[r2SCAN+rVV10] rhombohedral Y2P (R-3m): E_above_hull = 67 meV/atom, cohesive energy per atom = 5.27 eV atom⁻¹, density = 4.21 g/cm3
[r2SCAN+rVV10] monoclinic Tb(NO3)3 (P21/c) (remark: 4f levels left out): E_above_hull = 0.0 meV/atom, density = 3.60 g/cm3
[r2SCAN+rVV10] orthorhombic CsTlTeSe3 (Cmcm): E_above_hull = 88 meV/atom, cohesive energy per atom = 2.78 eV atom⁻¹, density = 5.14 g/cm3, E_form (SOC) = -0.466 eV atom⁻¹
[r2SCAN+U] spinel cobalt chromite (Fd-3m): E_above_hull = 0.0 meV/atom, density = 5.18 g/cm3; vs lab value: density = 5.14 g/cm³ (cubic)
[r2SCAN+rVV10] K2MgBr2Cl2 (I4/mmm): E_above_hull = 0.0 meV/atom, cohesive energy per atom = 3.42 eV atom⁻¹, density = 2.80 g/cm3
[r2SCAN+U] tetragonal Sr2CrHfO6 (I4/m): E_above_hull = 27 meV/atom, density = 6.73 g/cm3, E_form (SOC) = -3.175 eV atom⁻¹
[r2SCAN+rVV10] Na2MgPuCl8 (P2/m): E_above_hull = 42 meV/atom, cohesive energy per atom = 3.65 eV atom⁻¹, density = 3.25 g/cm3, E_form (SOC) = -2.134 eV atom⁻¹
[r²SCAN] K3Pr2AcO6 (C2/m) (remark: 4f levels left out): E_above_hull = 3 meV/atom, density = 5.31 g/cm3, E_form (SOC) = -2.770 eV atom⁻¹
[r2SCAN+U] orthorhombic AgNi2GaF8 (Cmmm): E_above_hull = 85 meV/atom, density = 5.05 g/cm3
[r²SCAN] monoclinic LiSrBiS3 (P21/m): E_above_hull = 34 meV/atom, cohesive energy per atom = 3.77 eV atom⁻¹, density = 4.58 g/cm3, E_form (SOC) = -1.293 eV atom⁻¹
[r2SCAN+rVV10] monoclinic NaTl2In3I6 (C2/m): E_above_hull = 36 meV/atom, cohesive energy per atom = 2.59 eV atom⁻¹, density = 5.60 g/cm3, E_form (SOC) = -0.674 eV atom⁻¹
[r²SCAN] Ba8Au2Si (Cm): E_above_hull = 91 meV/atom, cohesive energy per atom = 2.88 eV atom⁻¹, density = 4.85 g/cm3, E_form (SOC) = -0.348 eV atom⁻¹
[r2SCAN+rVV10] Ca5Sb3F (I4/mcm): E_above_hull = 0.0 meV/atom, cohesive energy per atom = 4.02 eV atom⁻¹, density = 3.94 g/cm3, E_form (SOC) = -1.755 eV atom⁻¹
[r2SCAN+rVV10] orthorhombic germanium telluride: E_above_hull = 42 meV/atom, cohesive energy per atom = 3.31 eV atom⁻¹, density = 6.22 g/cm3, E_form (SOC) = -0.019 eV atom⁻¹; vs lab value: GeTe (R3m): cohesive energy = 589 kJ/mol (heats of formation), density = 6.19 g/cm³ (298 K), formation enthalpy = -7.8 kcal/mol (298 K)
[r2SCAN+rVV10] triclinic C30H40FeN2S6 (P-1): E_above_hull = 134 meV/atom, cohesive energy per atom = 4.60 eV atom⁻¹, density = 1.45 g/cm3
[r2SCAN+U] monoclinic KTaVO5 (C2/c): E_above_hull = 67 meV/atom, density = 5.18 g/cm3, E_form (SOC) = -2.748 eV atom⁻¹